DFT results

PBE run on δ-yttrium dihydride finished: formation energy = -0.71 eV per atom [measured: formation enthalpy = -226 kJ/mol (from hydrogen-saturated metal and H2 gas, van't Hoff plot)]
PET-MAD-S 1.6 (machine-learned potential) run on GaAl3As3Bi (Pmm2, no. 25) finished: formation energy = -0.38 eV per atom
PET-OMat-S (machine-learned potential) run on CoIr2Ta (Ama2, no. 40) finished: formation energy = -0.52 eV per atom
HSE06 run on Cr2Mo6Ti3Zr (R3m, no. 160) finished: formation energy = 0.16 eV per atom